DFT results

AlCa2Pd3 (space group R-3m, No. 166) by r2SCAN+rVV10 -> unit-cell volume (hexagonal axes) 335.0 Å³, number of atoms in the cell 18
antifluorite Ag2Te (space group Fm-3m, No. 225) by PET-OMat-S (machine-learned potential) -> unit-cell volume 306.9 Å³, number of formula units Z 4
Mo4Nb (space group I4/m, No. 87) by r2SCAN+rVV10 -> unit-cell volume (Z = 2) 159.3 Å³, volume per atom 15.93 Å³
LiO3Ta (space group Cmcm, No. 63) by MACE-MPA-0 (machine-learned potential) -> unit-cell volume (Z = 4) 295.6 Å³
Ba3Mn2O5 (space group Immm, No. 71) by r2SCAN -> unit-cell volume 329.1 Å³, number of formula units Z 2
CuNi (space group Fdd2, No. 43) by RPBE -> unit-cell volume (Z = 16) 376.5 Å³
B2BeGeP4 (space group I-4, No. 82) by r2SCAN -> unit-cell volume 229.1 Å³, number of atoms in the cell 16
CuLa2SSbSe4 (space group Pnma, No. 62) by r2SCAN+rVV10 -> unit-cell volume (Z = 4) 872.6 Å³, volume per atom 24.24 Å³